First-principles data

| compound | space group | functional | remark | result |
|---|---|---|---|---|
| NiMo₂O₇ | No. 2 | r2SCAN+U+rVV10 | - | total magnetic moment 0.00 μB per formula unit |
| VMnCoRu | No. 216 | r2SCAN | - | net moment per formula unit 5.0 μB |
| Ru₃Rh₂Co₂ | No. 12 | r2SCAN | another spin order may be lower | total spin moment 4.26 μB/formula unit |
| In4AlN5 | P21 | r2SCAN | - | magnetic moment 0.00 μB per formula unit |
| K2NiF4-type Sr₂CoO₄ | - | r2SCAN | - | total spin moment 2.05 μB/formula unit |
| Ce₆BO₆N₃ | No. 4 | r2SCAN | - | net moment per formula unit 3.75 μB |
| cubic RbBH4 | F-43m | r2SCAN+rVV10 | - | magnetic moment 0.00 μB/formula unit |
| Na3LiFe4O8 | C2/m | PBE+U | - | net magnetic moment 0.00 μB per formula unit |
| Y2CuTe3Cl | P3m1 | r2SCAN+rVV10 | - | magnetic moment per formula unit 0.00 μB |
| Ni3Sn-type Mg₃Cd | - | r2SCAN+rVV10 | - | magnetic moment 0.00 μB per formula unit |
| K6BaP8O20 | P-1 | r2SCAN+rVV10 | - | net magnetic moment 0.00 μB per formula unit |
| Sc₃BiN | No. 221 | PBEsol | - | net moment 0.00 μB/formula unit |
| Ir₆ZnAl₅ | No. 65 | r2SCAN | - | magnetic moment 0.00 μB/formula unit |
| Na₂LiAuO₂ | No. 72 | HSE06+D3 | - | magnetic moment per formula unit 0.00 μB |
| CoNiAl₂ | No. 123 | TPSS | - | magnetic moment 0.83 μB per formula unit |
| Cs₂RuCl₂Br₄ | No. 139 | PBEsol+SOC | another spin order may be lower | magnetic moment 1.97 μB/formula unit |
| Tl2LuYTe4 | I-42m | r2SCAN+rVV10 | - | total spin moment 0.00 μB/formula unit |
| SrCaAl₄Se₈ | No. 89 | r2SCAN | - | magnetic moment 0.00 μB/formula unit |
| Ac₂Te₃ | No. 62 | r2SCAN+rVV10 | - | net moment 0.00 μB per formula unit |
| RbBeSb | P63/mmc | HSE06 | - | net magnetic moment 0.00 μB per formula unit |
| FeGe₂ | No. 140 | PBEsol | - | net magnetic moment per formula unit 0.00 μB |
| CsPt₂Al₂ | No. 166 | r2SCAN+rVV10 | - | net moment 0.00 μB per formula unit |
| Na₃CuFeO₄ | No. 20 | r2SCAN | - | total spin moment 4.00 μB/formula unit |
| In2SiS4 | C2/m | r2SCAN | - | magnetic moment per formula unit 0.00 μB |